| crystal | space group | method | remark | result |
|---|---|---|---|---|
| NaTa3N5 | Cmcm, No. 63 | HSE06 with spin–orbit coupling | - | c-axis electrical conductivity per relaxation time σ/τ of the undoped material at 300 K 130 ×10¹⁸ per Ω m s; c-axis electrical conductivity per relaxation time σ/τ of the undoped material at 600 K 130 ×10¹⁸ per Ω m s; c-axis electrical conductivity per relaxation time σ/τ of the undoped material at 900 K 120 ×10¹⁸ per Ω m s |
| LiGe | I41/a, No. 88 | r²SCAN with spin–orbit coupling | The undoped crystal's own electrons and holes change the coefficient by 10 μV/K or more up to 10²⁰ per cm³ at 300 K, up to 10²⁰ at 600 K and up to 10²⁰ at 900 K, and the second set's often at heavier doping and lower temperature too. Those values, of which some even have their sign reversed, hang on the overlap, and on giving electrons and holes the same relaxation time. r2SCAN can close a real gap. HSE06 gives these bands no gap | intrinsic σ/τ along the a axis at 300 K 30 ×10¹⁸ per Ω m s; intrinsic σ/τ along the a axis at 600 K 34 ×10¹⁸ per Ω m s; intrinsic σ/τ along the a axis at 900 K 40 ×10¹⁸ per Ω m s; c-axis electrical conductivity per relaxation time σ/τ of the undoped material at 300 K 25 ×10¹⁸ per Ω m s; c-axis electrical conductivity per relaxation time σ/τ of the undoped material at 600 K 30 ×10¹⁸ per Ω m s; c-axis electrical conductivity per relaxation time σ/τ of the undoped material at 900 K 38 ×10¹⁸ per Ω m s |
| NdCuW2O8 | P-1, No. 2 | r²SCAN with spin–orbit coupling | The undoped crystal's own electrons and holes change the coefficient by 10 μV/K or more up to 10¹⁸ per cm³ at 900 K, and the second set's often at heavier doping and lower temperature too. Those values hang on the gap, and on giving electrons and holes the same relaxation time. r2SCAN usually makes a gap too narrow. In the DFT code and without spin-orbit coupling, HSE06 gives these bands a gap of 2.52 eV | intrinsic conductivity normalised by the scattering time τ along the axis of highest σ at 900 K 0.0024 ×10¹⁸ per Ω m s; second-largest principal value of intrinsic σ/τ at 900 K 0.0016 ×10¹⁸ per Ω m s; σ3/τ (undoped, 900 K) 0.00087 ×10¹⁸ per Ω m s |
| Ba2RhTeO6 | R-3m | HSE06 with spin–orbit coupling | - | ratio of electrical conductivity to relaxation time at 900 K without doping 0.0014 ×10¹⁸ per Ω m s |
| Tl3SbS3 | R3m, No. 160 | HSE06 with spin–orbit coupling | - | intrinsic σ/τ along the a axis at 900 K 0.00048 ×10¹⁸ per Ω m s; c-axis electrical conductivity per relaxation time σ/τ of the undoped material at 900 K 0.00080 ×10¹⁸ per Ω m s |
| Zn2TeSe | P-4m2, No. 115 | r²SCAN with spin–orbit coupling | - | intrinsic σ/τ along the a axis at 900 K 0.0012 ×10¹⁸ per Ω m s; c-axis electrical conductivity per relaxation time σ/τ of the undoped material at 900 K 0.0012 ×10¹⁸ per Ω m s |
| SrIrIn4 | Pmma | r²SCAN with spin–orbit coupling | The undoped crystal's own electrons and holes change the coefficient by 10 μV/K or more up to 10²¹ per cm³ at 300 K, up to 10²¹ at 600 K and up to 10²¹ at 900 K, and the second set's often at heavier doping and lower temperature too. Those values hang on the overlap, and on giving electrons and holes the same relaxation time. HSE06 gives these bands no gap | intrinsic σ/τ along the a axis at 300 K 130 ×10¹⁸ per Ω m s; intrinsic σ/τ along the a axis at 600 K 130 ×10¹⁸ per Ω m s; intrinsic σ/τ along the a axis at 900 K 140 ×10¹⁸ per Ω m s; ratio of b-axis electrical conductivity to relaxation time at 300 K without doping 320 ×10¹⁸ per Ω m s; ratio of b-axis electrical conductivity to relaxation time at 600 K without doping 320 ×10¹⁸ per Ω m s; ratio of b-axis electrical conductivity to relaxation time at 900 K without doping 320 ×10¹⁸ per Ω m s |
| YAgSn | P63mc, No. 186 | r²SCAN with spin–orbit coupling | The undoped crystal's own electrons and holes change the coefficient by 10 μV/K or more up to 10²⁰ per cm³ at 300 K, up to 10²⁰ at 600 K and up to 10²¹ at 900 K, and the second set's often at heavier doping and lower temperature too. Those values, of which some even have their sign reversed, hang on the overlap, and on giving electrons and holes the same relaxation time. r2SCAN can close a real gap. HSE06 gives these bands no gap | ratio of electrical conductivity to relaxation time at 300 K without doping 65 ×10¹⁸ per Ω m s; ratio of electrical conductivity to relaxation time at 600 K without doping 65 ×10¹⁸ per Ω m s; ratio of electrical conductivity to relaxation time at 900 K without doping 66 ×10¹⁸ per Ω m s |
| PtGe2Te2Se2 | C2/m, No. 12 | r²SCAN with spin–orbit coupling | The undoped crystal's own electrons and holes change the coefficient by 10 μV/K or more up to 10¹⁸ per cm³ at 300 K, up to 10¹⁹ at 600 K and up to 10²⁰ at 900 K, and the second set's often at heavier doping and lower temperature too. Those values, of which some even have their sign reversed, hang on the gap, and on giving electrons and holes the same relaxation time. r2SCAN usually makes a gap too narrow. HSE06 gives these bands a gap of 0.40 eV | ratio of electrical conductivity to relaxation time at 300 K without doping 0.12 ×10¹⁸ per Ω m s; ratio of electrical conductivity to relaxation time at 600 K without doping 1.2 ×10¹⁸ per Ω m s; ratio of electrical conductivity to relaxation time at 900 K without doping 3.9 ×10¹⁸ per Ω m s |
| Hg2ZnS3 | P3m1 | r²SCAN with spin–orbit coupling | The undoped crystal's own electrons and holes change the coefficient by 10 μV/K or more up to 10¹⁹ per cm³ at 600 K and up to 10¹⁹ at 900 K, and the second set's often at heavier doping and lower temperature too. Those values, of which some even have their sign reversed, hang on the gap, and on giving electrons and holes the same relaxation time. r2SCAN usually makes a gap too narrow. HSE06 gives these bands a gap of 0.97 eV | ratio of electrical conductivity to relaxation time at 300 K without doping 0.0019 ×10¹⁸ per Ω m s; ratio of electrical conductivity to relaxation time at 600 K without doping 0.15 ×10¹⁸ per Ω m s; ratio of electrical conductivity to relaxation time at 900 K without doping 0.73 ×10¹⁸ per Ω m s |
| BaLaCuTeS2 | Cmcm, No. 63 | HSE06 with spin–orbit coupling | - | ratio of electrical conductivity to relaxation time at 900 K without doping 0.00031 ×10¹⁸ per Ω m s |
| β-AuSe | - | HSE06 with spin–orbit coupling | - | ratio of electrical conductivity to relaxation time at 300 K without doping 0.16 ×10¹⁸ per Ω m s; ratio of electrical conductivity to relaxation time at 600 K without doping 1.8 ×10¹⁸ per Ω m s; ratio of electrical conductivity to relaxation time at 900 K without doping 5.3 ×10¹⁸ per Ω m s |
| HoTe3 | Cmcm, No. 63 | r²SCAN with spin–orbit coupling | The undoped crystal's own electrons and holes change the coefficient by 10 μV/K or more up to 10²¹ per cm³ at 300 K, up to 10²¹ at 600 K and up to 10²¹ at 900 K, and the second set's often at heavier doping and lower temperature too. Those values, of which some even have their sign reversed, hang on the overlap, and on giving electrons and holes the same relaxation time. r2SCAN can close a real gap | ratio of electrical conductivity to relaxation time at 300 K without doping 710 ×10¹⁸ per Ω m s; ratio of electrical conductivity to relaxation time at 600 K without doping 710 ×10¹⁸ per Ω m s; ratio of electrical conductivity to relaxation time at 900 K without doping 710 ×10¹⁸ per Ω m s |
| Ge4Se3S | P-1 | HSE06 with spin–orbit coupling | - | ratio of electrical conductivity to relaxation time at 900 K without doping 0.0022 ×10¹⁸ per Ω m s |
| Hg3BeSe4 | I-42m | HSE06 with spin–orbit coupling | - | intrinsic σ/τ along the a axis at 600 K 0.0032 ×10¹⁸ per Ω m s; intrinsic σ/τ along the a axis at 900 K 0.062 ×10¹⁸ per Ω m s; c-axis electrical conductivity per relaxation time σ/τ of the undoped material at 600 K 0.0026 ×10¹⁸ per Ω m s; c-axis electrical conductivity per relaxation time σ/τ of the undoped material at 900 K 0.053 ×10¹⁸ per Ω m s |
| rhombohedral BaBiO3 | R-3 | HSE06 with spin–orbit coupling | - | ratio of electrical conductivity to relaxation time at 600 K without doping 0.031 ×10¹⁸ per Ω m s; ratio of electrical conductivity to relaxation time at 900 K without doping 0.42 ×10¹⁸ per Ω m s |